Simulation summary

LaMnCoP₂ (space group I4̄m2) / PET-OMat-S (machine-learned potential) / elastic constant C44: 64.84 GPa / Poisson's ratio (Hill average): 0.270 / longitudinal speed of sound in a polycrystal: 5.481 km/s / transverse speed of sound in a polycrystal: 3.077 km/s / elastic Debye temperature: 404.2 K
SrScGe (space group P4/nmm) / r2SCAN / mean Bader basin volume (Sr): 22.7 Å³ / mean Bader basin volume (Sc): 14.6 Å³ / mean Bader basin volume (Ge): 45.2 Å³
Ca2HgPb (space group Fm-3m) / HSE06 / theoretical band gap: 0.00 eV
ErPt2Si2 (space group P4/nmm) / r2SCAN / mean Bader charge (Er): 1.75 e / mean Bader charge (Pt): -1.91 e / mean Bader charge (Si): 1.03 e
Ba2Ag3AuSb4 (space group P-4m2) / r2SCAN+rVV10 / states at the Fermi level: 0.34 per eV per atom
ZrTa₂Nb₃ (space group P4/mmm) / r2SCAN / mean Bader basin volume (Zr): 17.4 Å³ / mean Bader basin volume (Ta): 19.1 Å³ / mean Bader basin volume (Nb): 19.1 Å³
Ca₃Cu₄Si₄ (space group Immm) / r2SCAN / states at the Fermi level per eV per atom of its element (Ca 3d): 0.34 / states at the Fermi level per eV per atom of its element (Cu 3d): 0.13 / states at the Fermi level per eV per atom of its element (Si 3p): 0.51
Ca₂MgTl₄Al₂ (space group P1) / PBEsol / density: 7.285 g/cm³ / mean distance to the nearest neighbour: 2.925 Å
BaAgGe₂ (space group Cmcm) / r2SCAN / permittivity at 633 nm (ε1): 0.60 / permittivity at 633 nm (ε2): 9.5
Cs2Al2Si3S10 (space group Fdd2) / r2SCAN+rVV10 / theoretical band gap: 3.73 eV
K₂NaIrH₆ (space group Fm3̄m) / r2SCAN / electron density of states mass: 1.0 m_e / effective density of conduction states at 300 K: 2.7e+19 per cm³ / distance to the next conduction band: 3.00 eV / hole mass: 44 m_e / distance to the next valence band: 0.00 eV
Nb₄Ru₃Al (space group P4/mmm) / PET-OMAD-S (machine-learned potential) / lowest optical phonon at the zone centre (negative if imaginary): 59.74 cm⁻¹
Gd₆IrO₁₂ (space group R3̄) / r2SCAN / net moment: 0.00 μB/atom
Cu2TiO3 (space group Pccm) / r2SCAN / density: 4.21 g/cm³ / energy above competing phases: 64 meV/atom / cohesive energy: 5.36 eV/atom
Rb₂LiRhBr₆ (space group P3̄m1), under uniaxial strain of +3% in the [112̄0] direction, other dimensions fixed / PBEsol / lowest optical phonon at the zone centre (negative if imaginary): 17.49 cm⁻¹ / mean electronic relative permittivity: 3.661 / long-wavelength refractive index (mean over directions): 1.913
a-Nb₂₈.₅₇O₇₁.₄₃, chlorine-on-oxygen substitution (Cl_O), site-averaged / HSE06 (remark: this method missed its lab check; a learned potential made the glass; only 1 of 6 sites gave a value) / vertical level above valence band (charge +1 to 0): 4.42 eV / vertical level below conduction band (charge +1 to 0): 0.03 eV / vertical level above valence band (charge 0 to -1): 4.12 eV / vertical level below conduction band (charge 0 to -1): 0.22 eV
Sc2PtAu (space group P4/mmm) / r2SCAN / wavelength (dip in reflectance): 460 nm / reflectance (dip in reflectance): 17 %
Ta₀.₇Al₀.₃O₂.₂ in contact with 4H-SiC / r2SCAN with hybrid band edges (remark: a learned potential made the glass) / hole barrier: 2.63 eV
RbNaTe₅ (space group Cm) / HSE06 / theoretical least direct gap: 0.72 eV / theoretical band gap with spin-orbit coupling: 0.44 eV / theoretical least direct gap with spin-orbit coupling: 0.62 eV
B1 PbTe / r2SCAN+rVV10 / density: 8.13 g/cm³ / energy above competing phases: -282 meV/atom / cohesive energy: 3.29 eV/atom; vs experimental value: density 8.2 g/cm³ (rock salt, 300 K), cohesive energy 2.41 eV per atom (heats of formation)
Cu2CdSnTe4 (space group I-42m), +2% uniaxial strain along [110] / r2SCAN / mean transverse strain: -0.597 %
Al₂Se₃ (space group Cc) / r2SCAN (remark: signs depend on the cell's orientation) / piezoelectric strain coefficient (d31): -0.4 pC/N / piezoelectric strain coefficient (d32): -1.9 pC/N / piezoelectric strain coefficient (d33): -0.6 pC/N / piezoelectric strain coefficient (d35): -3.9 pC/N
MgHg₃Se₄ (space group P4̄3m), lithium-on-mercury substitution (Li_Hg) / HSE06 (remark: further charges may be stable) / transition level above valence band (+1/-1): 0.18 eV / transition level below conduction band (+1/-1): 0.59 eV
Ga₂In₂P₃As (space group I4̄m2) / PBEsol / energy of formation: -0.25 eV/atom
Y₄Ga₃Al (space group Pmm2) / r2SCAN / plasma frequency: 2.83 eV / rms Fermi velocity: 3.65 ×10⁵ m/s / resistivity times mean free path: 24.1 ×10⁻¹⁶ Ω m² / lowest plasma frequency: 2.18 eV / highest plasma frequency: 3.30 eV / resistivity times mean free path along best axis: 17.7 ×10⁻¹⁶ Ω m²
NiTe₂(010) surface (space group Pnnm), without spin polarization / r2SCAN+rVV10 / surface energy: 0.35 J/m2
HgGa₄As₄S (space group R3m), holes in the valence band / r2SCAN + spin-orbit coupling (remark: The undoped crystal's own electrons and holes change the coefficient by 10 μV/K or more up to 10¹⁸ per cm³ at 900 K, and the second set's often at heavier doping and lower temperature too. Those values hang on the gap, and on giving electrons and holes the same relaxation time. r2SCAN usually makes a gap too narrow. HSE06 gives these bands a gap of 1.01 eV) / highest power factor over relaxation time (with a coefficient of at least 100 microvolt per K, 300 K): 3.5 ×10¹⁰ W/(m K² s)
Tl₂TaCl₄F₂ (space group C2/m) / r2SCAN+rVV10 / sizes of spin moments (with spin-orbit coupling, Ta): 0.32 μB
Hf₃ZrC₂Se₂ (space group P3m1) / r2SCAN / shear modulus: 118 GPa / Young's modulus: 286 GPa / Poisson ratio: 0.21 / density: 10.5 g/cm³ / hydrostatic bulk modulus: 166 GPa / universal anisotropy index: 0.05
CoPt₄Ni₈ (space group C2/m) / PBEsol / mean distance from the Pt site to its 12 nearest neighbours: 2.575 Å
Sr3Ta2O3S4 (space group P63) / r2SCAN / volume: 20.8 Å³/atom
CuAsS (space group Pbcn) / HSE06 / theoretical least direct gap: 1.16 eV